DFT results

At the MACE-MPA-0+D3(BJ) (machine-learned potential) level, CuOSeY (P4/nmm, tetragonal) shows a cell volume V (8 atoms) of 128.9 Å³. At the DFT (PBE) level, K4Sb2Zn (R-3m, rhombohedral) shows a cell volume V (hexagonal axes, Z = 3) of 921.3 Å³.